DFT results

Calculations on a (010) slab of orthorhombic CuAg5 [No. 38] (film thickness 7.0 Å) with DFT (r2SCAN) yield a surface formation energy of 1.08 J/m².

Calculations on a (100) slab of cubic Ga2Ni6Gd3 [No. 229] with DFT (r2SCAN) yield a surface formation energy of 1.56 J/m².